At the DFT-r2SCAN level, Zn2AlBiO6 (R3) shows a formation enthalpy of -1.79 eV atom⁻¹. According to DFT-r2SCAN, GaMo4Se8 (Imm2) has a formation enthalpy of -0.70 eV atom⁻¹. According to DFT (LDA), ScV2 (P6/mmm) has a formation enthalpy of 0.29 eV atom⁻¹. At the DFT-HSE06 level, Pb5Si2C (Cmm2) shows a formation enthalpy of 0.55 eV atom⁻¹.